First-principles data

[r2SCAN+rVV10] a-Si0.57C0.31N0.12 (2.736 g/cc) (remark: a learned potential made the glass): ε_∞ = 10.3, ε_s = 14.7
[r2SCAN+SOC] NaNbN2 (sodium niobium nitride) (R-3m, no. 166), holes in the valence band: S (600 K, doping 1e+18 cm⁻³) = 648 μV/K, S (600 K, doping 1e+19 cm⁻³) = 451 μV/K, S (600 K, doping 1e+20 cm⁻³) = 263 μV/K, S (600 K, doping 1e+21 cm⁻³) = 128 μV/K
[GGA-PBEsol] ZnAl4As4S (R3m): mean atomic volume = 22.2 Å³ per atom
[r²SCAN] Hf6IrSe2 (hafnium iridium selenide) (P-62m, no. 189): density of states at the Fermi level with spin-orbit coupling = 0.49 per eV per atom